First-principles data

| compound | space group | theory | result |
|---|---|---|---|
| NbBi3O5 | Pc, monoclinic | r2SCAN+rVV10 | density 8.85 g/cc; energy relative to competing phases 95 meV per atom; E_coh per atom 4.91 eV/atom; DOS(E_F) 0.12 per eV per atom |
| ScFePd4Ga2 | P4/mmm | r2SCAN | Sc-3d N(E_F) per eV per Sc atom 0.51; Fe-3d N(E_F) per eV per Fe atom 1.15; Pd-4d N(E_F) per eV per Pd atom 0.28; Ga-4s N(E_F) per eV per Ga atom 0.046; Ga-4p N(E_F) per eV per Ga atom 0.45 |